At the r2SCAN meta-GGA level, YBO3 (R-3c) shows a mean surface energy of the equilibrium shape of 1.00 J/m², a flatness of the equilibrium shape of 1.24, an elongation of the equilibrium shape of 1 and a formation energy of a 5 nm particle of -3.245 eV per atom.
According to r2SCAN meta-GGA, Ta4W4CuHg (C2/m) has a mean surface energy of the equilibrium shape of 1.07 J/m², a share of the equilibrium shape on its main form of face of 71 %, a flatness of the equilibrium shape of 4.51, an elongation of the equilibrium shape of 1.22, a sphericity of the equilibrium shape of 0.61 and a formation energy of a 5 nm particle of 0.231 eV per atom.
At the r²SCAN+rVV10 level, RbLiCa2I6 (P-1) shows a mean surface energy of the equilibrium shape of 0.17 J/m², a share of the equilibrium shape on its main form of face of 47 %, a flatness of the equilibrium shape of 2.21, an elongation of the equilibrium shape of 1.05, a sphericity of the equilibrium shape of 0.81 and a formation energy of a 5 nm particle of -1.633 eV per atom.
At the DFT (PBEsol) level, LaErPt4 (F-43m) (face: (1 0 0)) shows a mean surface energy of the equilibrium shape of 1.62 J/m², a flatness of the equilibrium shape of 1, an elongation of the equilibrium shape of 1, a sphericity of the equilibrium shape of 0.98, a formation energy of a 5 nm particle of -0.852 eV per atom and a share of the equilibrium shape on {100} of 19 %.
According to r²SCAN+rVV10, NaNb8In (P4/nmm) has a mean surface energy of the equilibrium shape of 0.74 J/m², a share of the equilibrium shape on its main form of face of 75 %, a flatness of the equilibrium shape of 5.49, an elongation of the equilibrium shape of 1, a sphericity of the equilibrium shape of 0.58 and a formation energy of a 5 nm particle of 0.180 eV per atom.
According to r2SCAN meta-GGA, La2ThO3Te2 (P4/nmm) has a mean surface energy of the equilibrium shape of 0.20 J/m², a share of the equilibrium shape on its main form of face of 85 %, a flatness of the equilibrium shape of 10.73, an elongation of the equilibrium shape of 1 and a sphericity of the equilibrium shape of 0.43.
According to r²SCAN+rVV10, Sc3Sb2Se (P-3m1) has a mean surface energy of the equilibrium shape of 0.70 J/m², a share of the equilibrium shape on its main form of face of 97 %, a flatness of the equilibrium shape of 1, an elongation of the equilibrium shape of 1, a sphericity of the equilibrium shape of 0.81 and a formation energy of a 5 nm particle of -1.211 eV per atom.